DFT results

We ran HSE06 on Ga1 In4 N6 Y1 in C2/m, No. 12 and found that its ΔH_f is -0.09 eV atom⁻¹.

We ran r2SCAN+rVV10 on Cr1 H12 N4 O4 Pd1 in I41/amd, No. 141 and found that its shear modulus G is 9.3 GPa, its elastic modulus is 25.6 GPa, its Poisson's ratio (μ) is 0.38, its D_calc is 2.42 g cm⁻³, its bulk modulus under hydrostatic loading is 33.2 GPa and its A^U is 11.

When holes in Se4 Te1 in Cc, No. 9 is calculated with HSE06+SOC, the maximum PF/τ at 300 K is 9.8 ×10¹⁰ W/(m K² s), the maximum PF/τ at 600 K is 18 ×10¹⁰ W/(m K² s) and the maximum PF/τ at 900 K is 24 ×10¹⁰ W/(m K² s).

When a configurationally random alloy of Cu3V1.5P0.5O8 in P-1, No. 2 is calculated with r2SCAN, the mean magnitude of m_s(Cu) inside atomic spheres is 0.66 Bohr magnetons and the mean magnitude of m_s(O) inside atomic spheres is 0.05 Bohr magnetons.

When N on the Se site in Ag2 Cd1 S1 Se3 Si1 in Cm, No. 8 (4b site (0.12, 0.22, 0.72), under growth conditions most favorable to the defect) is calculated with r2SCAN+rVV10 with HSE06 band edges, the midgap formation energy is 2.63 eV.

We ran HSE06 on Si on the B site in B1 O9 Tb3 W1 in P63, No. 173 (remark: further charges may be stable; 4f levels left out) and found that its transition level (1-/1+) above E_v is 4.06 eV and its transition level (1-/1+) below E_c is 0.80 eV.

When O1 Si1 Yb3 in Pnma, No. 62 is calculated with r2SCAN, the ρλ figure of merit along the worst transport axis is 126 ×10⁻¹⁶ Ω m².

When Nb5 Se2 in I4/mmm, No. 139 is calculated with rev-vdW-DF2, the ΔH_f is -0.45 eV atom⁻¹.